| Compound | Space group | System | Method | Remark | Result |
|---|---|---|---|---|---|
| NaCrSi2O6 pyroxene(110) surface | - | terminated by O over CrO, from the bulk band edges | HSE06 | - | surface electron affinity 2.74 eV |
| Mg1 Te2 Y1 | Amm2, no. 38 | - | r2SCAN+rVV10 | - | theoretical band gap including spin-orbit coupling 0.00 eV |
| Bi1 Cd2 K3 O6 | C2/m, no. 12 | - | r2SCAN shifted to the HSE06 gap | - | theoretical optical absorption onset relative to E_g 0.57 eV; energy at which direct absorption first reaches 10 per micrometre 3.68 eV; direct contribution to the absorption coefficient at 589 nm 0.00 per μm; limiting efficiency of a 0.5-micrometre-thick solar cell based on the direct absorption spectrum 4.1 % |
| La1 P2 Rh5 | Immm, no. 71 | - | r2SCAN | - | DOS(E_F) 0.56 per eV per atom |
| C7H10Al3FNO12P3 | P-1, no. 2 | electron self-trapping | r2SCAN+rVV10 | - | polaron stabilization energy 0.46 eV; E_c − E_t 1.07 eV; lattice distortion energy 0.61 eV |
| Gd1 Nb1 O4 | P2/c, no. 13 | temperature: 600 K | r2SCAN | - | cubic-to-harmonic force ratio in percent at classical thermal displacements 20; four-phonon percentage of the total scattering rate of heat-carrying phonons 8; coherence contribution to lattice thermal conductivity in percent 16 |
| O6 Sn1 Ti2 | P-31m, no. 162 | - | PBEsol | - | static relative permittivity 47.3 |
| TmFeO3 | Pnma | - | r2SCAN+U | - | K_0 200 GPa |
| F interstitial at the C54-TiSi2(010)/Si(001) interface | - | incorporated dose: 1.35x10^14 at/cm2 | r2SCAN | another sort of site lies lower; the contact is strongly strained; an idealized interface; this method failed its lab check | dopant segregation energy (interface minus Si bulk) -1.57 eV; dopant segregation energy, C54 TiSi2 bulk to interface -2.14 eV; partition energy between C54-TiSi2 and Si (E in C54-TiSi2 minus E in Si) 0.57 eV |
| Al1 In1 Zr2 | P4/mmm, no. 123 | ε_biax = -1% in the (100) plane | r2SCAN | - | wavenumber of the lowest-lying optical phonon at the Brillouin zone centre (negative if imaginary) 105.5 cm-1 |
| Bi2 La5 O12 | C2/m, no. 12 | - | r2SCAN | - | volume per atom 16.7 A^3/atom |
| Lu3 Os1 | Pnma, no. 62 | - | isotropic Eliashberg theory in r2SCAN | - | isotropic Migdal–Eliashberg critical temperature 0.0 K |